rock-salt NaCl (Fm-3m)
functional: r2SCAN+D4
volume of the conventional unit cell: 171.3 Å³
number of formula units Z: 4

ZrSi5N8 (I-4)
functional: PET-OMAD-S (machine-learned potential)
volume of the conventional unit cell: 295.6 Å³
number of formula units Z: 2